Simulation summary

formula, symmetry, system, functional, remark, absolute Seebeck coefficient S(T = 600 K) at doping level N = 1e+18 cm⁻³ [μV/K], absolute Seebeck coefficient S(T = 600 K) at doping level N = 1e+19 cm⁻³ [μV/K], absolute Seebeck coefficient S(T = 600 K) at doping level N = 1e+20 cm⁻³ [μV/K], absolute Seebeck coefficient S(T = 600 K) at doping level N = 1e+21 cm⁻³ [μV/K]
triclinic Ba8Bi4O17, #1, hole transport, r²SCAN + spin-orbit coupling, "The undoped crystal's own electrons and holes change the coefficient by 10 μV/K or more up to 10¹⁸ per cm³ at 900 K, and the second set's often at heavier doping and lower temperature too. Those values hang on the gap, and on giving electrons and holes the same relaxation time. r2SCAN usually makes a gap too narrow. HSE06 gives these bands a gap of 1.60 eV", 554, 355, 158, 8
hexagonal LuAuGe, #186, hole transport, r²SCAN + spin-orbit coupling, "The undoped crystal's own electrons and holes change the coefficient by 10 μV/K or more up to 10²⁰ per cm³ at 300 K, up to 10²⁰ at 600 K and up to 10²⁰ at 900 K, and the second set's often at heavier doping and lower temperature too. Those values, of which some even have their sign reversed, hang on the overlap, and on giving electrons and holes the same relaxation time. r2SCAN can close a real gap", -49, -48, -31, 33